Calculations on Y₂MnO₂Se₂ in C2/m with r2SCAN yield an electron occupation of the 4d subshell per yttrium atom of 1.3, an Y 4d-band center vs. VBM (occupied states) of -4.07 eV, an electron occupation of the 3d subshell per manganese atom of 5.2, a Mn 3d-band center vs. VBM (occupied states) of -2.88 eV, an electron occupation of the 2p subshell per oxygen atom of 5.0 and an O 2p-band center vs. VBM (occupied states) of -4.60 eV. With r2SCAN, we obtain for Cu₆TaNbSe₈ in F-43m (remark: signs depend on the cell's orientation) a piezoelectric coefficient d14 of 5.6 pC/N. With r2SCAN, we obtain for LuNi₂Si₂ in I4/mmm a density of states at the Fermi energy of 0.60 per eV per atom. Calculations on a (101) slab of NbFeGe in Pnma with r2SCAN yield a γ_surf of 2.28 J/m². With r2SCAN, we obtain for Ag2Au3Zn2 in C2/m a free-carrier plasma energy without interband screening of 7.92 eV, a smallest principal Drude plasma energy ħω_p of 7.28 eV, a negative of the ratio of the real to the imaginary part of the permittivity at 633 nm of 2.7, an α_s (opaque sample) of 18 %, a daylight transmission at 10 nm thickness of 40 % and a spectral width of the hyperbolic regime of 0.00 eV. Calculations on Ni₂O(BO₃) in Pnma with r2SCAN+U and HSE06 yield an electronic dielectric constant of 6.84, an ionic dielectric constant of 3.96, an index of refraction (n) of 2.61, a n_max − n_min of 0.629, a reflectance in the transparent region below the gap of 0.200 and an α_el of 10.0 Å³ per formula unit. With r2SCAN with HSE06 band edges, we obtain for hydrogen in an interstitial position (Hᵢ) in AgMg₂GaS₄ in I-42m a transition level (-/+) above E_v of 2.17 eV and a transition level (-/+) below E_c of 1.10 eV. With r2SCAN, we obtain for CsCu3Sc2S5 in Cmcm a ΔE_hull of 3 meV atom⁻¹, a cohesive energy (E_coh) of 4.55 eV atom⁻¹ and a theoretical density of 4.49 g/cc.